## VSi (P2₁3)
AM05 results
calculated band gap: 0.0 eV

## Mg₄CoPt₃Sb₄ (P4̄3m)
HSE06 hybrid DFT results
calculated band gap: 0.0 eV

## KAgPuSeS₂ (P2₁/m)
HSE06 hybrid DFT results
calculated band gap: 0.4 eV

## PrCrTeO6 (P-31c)
HSE06 hybrid DFT results
remark: 4f levels left out
calculated band gap: 4.4 eV

## Sn₃Si₅C₈ (P3m1), at 1.5 GPa
SOGGA results
calculated band gap: 0.0 eV

## ScRhSb₂ (P3̄m1)
HSE06 hybrid DFT results
calculated band gap: 0.0 eV

## Cr(BF4)F2 (P21/m)
r2SCAN+U results
calculated band gap: 3.7 eV

## BaRuInP (P4/nmm)
HSE06 hybrid DFT results
calculated band gap: 0.0 eV